Calculated properties

L12 zirconium trialuminide (ZrAl3) in Pm-3m / r2SCAN / energy above hull (E_hull) 24 meV/atom / E_coh 4.62 eV per atom / density of states at the Fermi level 0.42 per eV per atom / bare Sommerfeld coefficient 3.96 mJ/(mol K²) / theoretical density 4.19 g/cm^3; vs lab value: ZrAl3 (I4/mmm): density 4.098 g/cm³ (X-ray density); ZrAl3 (tetragonal, I4/mmm): Sommerfeld coefficient 2.7 mJ/(mol K²)
Ti6WGa5 in C2/m / r2SCAN / energy above hull (E_hull) 42 meV/atom / E_coh 4.63 eV per atom / density of states at the Fermi level 0.74 per eV per atom / bare Sommerfeld coefficient 20.8 mJ/(mol K²) / theoretical density 7.29 g/cm^3 / formation energy with SOC -0.433 eV per atom
Re3P4 in C2/m / r2SCAN / energy above hull (E_hull) 0.0 meV/atom / E_coh 5.60 eV per atom / density of states at the Fermi level 0.36 per eV per atom / bare Sommerfeld coefficient 5.95 mJ/(mol K²) / theoretical density 11.11 g/cm^3 / formation energy with SOC -0.402 eV per atom
Y8RhGa3 in P63mc / r2SCAN / energy above hull (E_hull) 8 meV/atom / E_coh 4.48 eV per atom / density of states at the Fermi level 0.09 per eV per atom / bare Sommerfeld coefficient 2.4 mJ/(mol K²) / theoretical density 5.49 g/cm^3
NiInSn3 in C2/m / r2SCAN / energy above hull (E_hull) 138 meV/atom / E_coh 3.35 eV per atom / density of states at the Fermi level 0.32 per eV per atom / bare Sommerfeld coefficient 3.75 mJ/(mol K²) / theoretical density 7.70 g/cm^3 / formation energy with SOC 0.022 eV per atom
Mg8NiGa2 in C2/m / r2SCAN / energy above hull (E_hull) 58 meV/atom / E_coh 2.27 eV per atom / density of states at the Fermi level 0.32 per eV per atom / bare Sommerfeld coefficient 8.4 mJ/(mol K²) / theoretical density 3.07 g/cm^3
LaY3Al2 in Pmc21 / r2SCAN / energy above hull (E_hull) 26 meV/atom / E_coh 4.22 eV per atom / density of states at the Fermi level 0.84 per eV per atom / bare Sommerfeld coefficient 11.88 mJ/(mol K²) / theoretical density 4.58 g/cm^3
ScNbSn in P4/nmm / r2SCAN / energy above hull (E_hull) 24 meV/atom / E_coh 5.06 eV per atom / density of states at the Fermi level 0.60 per eV per atom / bare Sommerfeld coefficient 4.26 mJ/(mol K²) / theoretical density 6.55 g/cm^3 / formation energy with SOC -0.492 eV per atom
MoFe5 in F-43m / r2SCAN / energy above hull (E_hull) 173 meV/atom / E_coh 4.65 eV per atom / density of states at the Fermi level 1.08 per eV per atom / bare Sommerfeld coefficient 15.24 mJ/(mol K²) / theoretical density 8.31 g/cm^3
BaMg2PtAg in I4mm / r2SCAN / energy above hull (E_hull) 45 meV/atom / E_coh 3.32 eV per atom / density of states at the Fermi level 0.44 per eV per atom / bare Sommerfeld coefficient 5.20 mJ/(mol K²) / theoretical density 6.62 g/cm^3 / formation energy with SOC -0.499 eV per atom
RhPdSn2 in Pmc21 / r2SCAN / energy above hull (E_hull) 0.0 meV/atom / E_coh 4.53 eV per atom / density of states at the Fermi level 0.31 per eV per atom / bare Sommerfeld coefficient 2.96 mJ/(mol K²) / theoretical density 9.75 g/cm^3 / formation energy with SOC -0.505 eV per atom
Y2Rh3Ga5 in Ibam / r2SCAN / energy above hull (E_hull) 0.0 meV/atom / E_coh 4.75 eV per atom / density of states at the Fermi level 0.37 per eV per atom / bare Sommerfeld coefficient 8.8 mJ/(mol K²) / theoretical density 7.87 g/cm^3
Y3Zn2In2 in C2/m / r2SCAN / energy above hull (E_hull) 54 meV/atom / E_coh 3.38 eV per atom / density of states at the Fermi level 0.61 per eV per atom / bare Sommerfeld coefficient 10.08 mJ/(mol K²) / theoretical density 6.01 g/cm^3
Rh5Pt in Amm2 / r2SCAN / energy above hull (E_hull) 67 meV/atom / E_coh 5.43 eV per atom / density of states at the Fermi level 1.70 per eV per atom / bare Sommerfeld coefficient 24.00 mJ/(mol K²) / theoretical density 13.99 g/cm^3 / formation energy with SOC 0.046 eV per atom
CuTa2S6 in C2/m / r2SCAN+rVV10 / energy above hull (E_hull) 70 meV/atom / E_coh 5.23 eV per atom / density of states at the Fermi level 0.37 per eV per atom / bare Sommerfeld coefficient 7.83 mJ/(mol K²) / theoretical density 5.87 g/cm^3 / formation energy with SOC -0.864 eV per atom
CeW2Si2C in P4/mmm / r2SCAN / energy above hull (E_hull) 0.0 meV/atom / E_coh 6.59 eV per atom / density of states at the Fermi level 0.42 per eV per atom / bare Sommerfeld coefficient 5.88 mJ/(mol K²) / theoretical density 10.02 g/cm^3 / formation energy with SOC -0.437 eV per atom
BaMgAg2Zn in Imm2 / r2SCAN / energy above hull (E_hull) 67 meV/atom / E_coh 2.37 eV per atom / density of states at the Fermi level 0.42 per eV per atom / bare Sommerfeld coefficient 4.95 mJ/(mol K²) / theoretical density 5.97 g/cm^3
CrNi9Si2 in P4/mmm / r2SCAN / energy above hull (E_hull) 21 meV/atom / E_coh 4.83 eV per atom / density of states at the Fermi level 0.62 per eV per atom / bare Sommerfeld coefficient 17.6 mJ/(mol K²) / theoretical density 8.33 g/cm^3
Y8PtP3Te4 in R-3m / r2SCAN+rVV10 / energy above hull (E_hull) 53 meV/atom / E_coh 5.54 eV per atom / density of states at the Fermi level 0.47 per eV per atom / bare Sommerfeld coefficient 17.6 mJ/(mol K²) / theoretical density 6.01 g/cm^3 / formation energy with SOC -1.690 eV per atom
Ag2Al13 in P-1 / r2SCAN / energy above hull (E_hull) 38 meV/atom / E_coh 3.47 eV per atom / density of states at the Fermi level 0.35 per eV per atom / bare Sommerfeld coefficient 12.4 mJ/(mol K²) / theoretical density 3.87 g/cm^3
Zr8C5 in P4332 / r2SCAN / energy above hull (E_hull) 6 meV/atom / E_coh 7.28 eV per atom / density of states at the Fermi level 0.40 per eV per atom / bare Sommerfeld coefficient 12.2 mJ/(mol K²) / theoretical density 6.24 g/cm^3
chromium disulfide (CrS2) in Fd-3m / r2SCAN / energy above hull (E_hull) 155 meV/atom / E_coh 3.85 eV per atom / density of states at the Fermi level 0.81 per eV per atom / bare Sommerfeld coefficient 5.73 mJ/(mol K²) / theoretical density 3.53 g/cm^3
Y8Ge3PS4 in R-3m / r2SCAN / energy above hull (E_hull) 18 meV/atom / E_coh 5.55 eV per atom / density of states at the Fermi level 0.17 per eV per atom / bare Sommerfeld coefficient 6.2 mJ/(mol K²) / theoretical density 4.86 g/cm^3
SrCa3Au in Pm-3m / r2SCAN / energy above hull (E_hull) 38 meV/atom / E_coh 2.66 eV per atom / density of states at the Fermi level 0.55 per eV per atom / bare Sommerfeld coefficient 6.45 mJ/(mol K²) / theoretical density 3.35 g/cm^3 / formation energy with SOC -0.375 eV per atom